Simulation summary

Task: estimate the r2SCAN+rVV10 result for C10H20Cl2N2O2Si2 (P21/c).
Answer: Bader volume averaged over N sites 10.7 Å^3, Bader volume averaged over H sites 6.6 Å^3, Bader volume averaged over Si sites 4.4 Å^3, Bader volume averaged over C sites 10.3 Å^3, Bader volume averaged over O sites 15.6 Å^3 and Bader volume averaged over Cl sites 33.3 Å^3

Q: What does r2SCAN meta-GGA give for CsRbPb2F6 (Amm2)?
A: The Bader volume averaged over Cs sites is 36.1 Å^3, the Bader volume averaged over Rb sites is 28.1 Å^3, the Bader volume averaged over Pb sites is 23.4 Å^3 and the Bader volume averaged over F sites is 17.4 Å^3.

Q: What does r2SCAN meta-GGA give for CrRhP (Pnma)?
A: The Bader volume averaged over Cr sites is 10.6 Å^3, the Bader volume averaged over Rh sites is 15.4 Å^3 and the Bader volume averaged over P sites is 14.4 Å^3.

Q: What does r2SCAN+rVV10 give for Rb2AgNp3S8 (P1)?
A: The Bader volume averaged over Rb sites is 28.7 Å^3, the Bader volume averaged over Ag sites is 19.9 Å^3, the Bader volume averaged over Np sites is 18.8 Å^3 and the Bader volume averaged over S sites is 32.1 Å^3.

Task: estimate the r2SCAN meta-GGA result for Hf9In2Ga (P4/mmm).
Answer: Bader volume averaged over Hf sites 19.6 Å^3, Bader volume averaged over In sites 26.0 Å^3 and Bader volume averaged over Ga sites 23.0 Å^3

Task: estimate the r2SCAN+U+rVV10 result for Ca2CuO2Br2 (I4/mmm).
Answer: Bader volume averaged over Ca sites 12.6 Å^3, Bader volume averaged over Cu sites 9.3 Å^3, Bader volume averaged over O sites 12.1 Å^3 and Bader volume averaged over Br sites 34.2 Å^3

Task: estimate the r2SCAN meta-GGA result for CsYTe3O8 (R-3).
Answer: Bader volume averaged over Cs sites 35.8 Å^3, Bader volume averaged over Y sites 12.7 Å^3, Bader volume averaged over Te sites 17.0 Å^3 and Bader volume averaged over O sites 15.9 Å^3

Task: estimate the r2SCAN meta-GGA result for HfIr2Au (P4/mmm).
Answer: Bader volume averaged over Hf sites 11.3 Å^3, Bader volume averaged over Ir sites 17.8 Å^3 and Bader volume averaged over Au sites 17.1 Å^3

Task: estimate the r2SCAN meta-GGA result for Lu2Ta2O7Cl2 (C2/m).
Answer: Bader volume averaged over Lu sites 12.2 Å^3, Bader volume averaged over Ta sites 9.2 Å^3, Bader volume averaged over O sites 12.6 Å^3 and Bader volume averaged over Cl sites 24.2 Å^3

Q: What does r2SCAN meta-GGA give for Ti2Ga3Al4 (C2/m)?
A: The Bader volume averaged over Ti sites is 11.7 Å^3, the Bader volume averaged over Ga sites is 19.1 Å^3 and the Bader volume averaged over Al sites is 15.3 Å^3.

Q: What does r2SCAN+rVV10 give for C16H16N4O (P-1)?
A: The Bader volume averaged over C sites is 10.2 Å^3, the Bader volume averaged over H sites is 6.1 Å^3, the Bader volume averaged over O sites is 16.6 Å^3 and the Bader volume averaged over N sites is 12.9 Å^3.

Task: estimate the r2SCAN meta-GGA result for La3Ir3Si (C2/m).
Answer: Bader volume averaged over La sites 22.0 Å^3, Bader volume averaged over Ir sites 27.7 Å^3 and Bader volume averaged over Si sites 12.3 Å^3